## calcium aluminum phosphide CaAl5P3 (space group P2_1/m)
r²SCAN results
unit cell volume (Z = 8): 1466 Å³

## yttrium germanide YGe3 (space group P6_3/mcm)
r²SCAN results
unit cell volume: 1102 Å³
number of atoms in the cell: 48

## ZnSnPAs (space group I212121)
GGA-PBE results
volume of the unit cell (16 atoms): 395.5 Å³

## ScPd2Zn3 (space group P6/mmm)
r²SCAN results
unit-cell volume: 96.00 Å³
number of formula units Z: 1
volume per atom: 16.00 Å³

## sodium lithium sulfide Na3Li5S4 (space group Pm)
HSE results
cell volume V: 214.3 Å³
number of formula units Z: 1

## gallium arsenide GaAs
PBE+D3(BJ) results
unit cell volume (Z = 4): 185.4 Å³

## Ba2Pt2Au2BiAsP2 (space group P4mm)
SOGGA11 results
unit cell volume: 222.2 Å³
number of atoms in the cell: 10
volume per atom: 22.22 Å³

## Cd6Te3S2Se (space group Cm)
GGA-PBEsol results
unit cell volume: 715.4 Å³
number of formula units Z: 2